First-principles data

We ran r²SCAN on Mg2Al7 (P-31m) and found that its 3p-projected local density of states at the Fermi level per eV per aluminum atom is 0.30.
When Nb4GaC2S (P-6m2) is calculated with r²SCAN, the 4d-projected local density of states at the Fermi level per eV per niobium atom is 0.53, the 4s-projected local density of states at the Fermi level per eV per gallium atom is 0.032, the 4p-projected local density of states at the Fermi level per eV per gallium atom is 0.14, the 2p-projected local density of states at the Fermi level per eV per carbon atom is 0.077 and the 3p-projected local density of states at the Fermi level per eV per sulfur atom is 0.095.
We ran r²SCAN on Ba$_{4}$P$_{5}$Pt$_{5}$ (Cmcm) and found that its 5d-projected local density of states at the Fermi level per eV per barium atom is 0.24, its 5d-projected local density of states at the Fermi level per eV per platinum atom is 0.30 and its 3p-projected local density of states at the Fermi level per eV per phosphorus atom is 0.41.
We ran r²SCAN on HfNiZn$_{2}$ (Cmcm) and found that its 5d-projected local density of states at the Fermi level per eV per hafnium atom is 0.67, its 3d-projected local density of states at the Fermi level per eV per nickel atom is 0.38 and its 3d-projected local density of states at the Fermi level per eV per zinc atom is 0.010.